Computed values

SrCaPb2TeSe2S (Pm)
functional: r²SCAN-L
harmonic average of the effective mass of holes over crystal directions: 0.395 m₀
formation energy referenced to the Pm phases of SrCaPb2TeS3 and SrCaPb2TeSe3: -12.40 meV atom⁻¹

MgSiO3 post-perovskite
functional: GGA-PBEsol
remark: doubtful
harmonic average of the effective mass of holes over crystal directions: 1.099 m₀

MgCdZn4Se6 (P3m1), -2.25% uniaxial strain along [1-100], other dimensions held
functional: GLLB-SC
harmonic average of the effective mass of holes over crystal directions: 0.458 m₀

Ga4AlP3As2 (R3m)
functional: rMGGAC
harmonic average of the effective mass of holes over crystal directions: 0.265 m₀